DFT results

crystal, symmetry, theory, result
CH2P2Cl4, C2, r2SCAN+D4, unit cell volume 420.8 Å³; number of formula units Z 2; volume per atom 23.38 Å³
Ti2GaN MAX phase, -, revTPSS, unit cell volume (8 atoms) 102.3 Å³